First-principles data

[r2SCAN] glassy hafnium titanium silicon zirconium oxide (Ti/(Hf+Ti+Si+Zr) = 0.2, Si/(Hf+Ti+Si+Zr) = 0.17, Zr/(Hf+Ti+Si+Zr) = 0.08) (remark: a learned potential made the glass): DC dielectric constant = 17.1
[r2SCAN] glassy Zr₀.₅₇Nb₀.₄₃Ox (remark: a learned potential made the glass): DC dielectric constant = 21.500
[r2SCAN] amorphous In87Sn13 oxide (remark: a learned potential made the glass): DC dielectric constant = 16.514
[r2SCAN] glassy B₀.₇₀₈N₀.₂₉₂:H (28 at.% H, mass density 2.017 g cm⁻³) (remark: a learned potential made the glass): DC dielectric constant = 6.24
[r2SCAN] glassy Si₀.₈₉₄C₀.₁₀₆:H (34 at.% H, mass density 2.000 g cm⁻³) (remark: a learned potential made the glass): DC dielectric constant = 12.9
[r2SCAN] glassy SiSrOx (Si:Sr = 90:10) (remark: a learned potential made the glass): DC dielectric constant = 4.687
[r2SCAN] glassy B₀.₆₇Al₀.₁₈Si₀.₁₅Ox (remark: a learned potential made the glass): DC dielectric constant = 4.360
[r2SCAN] amorphous Ga39Zn39In22 oxide (remark: a learned potential made the glass): DC dielectric constant = 12.8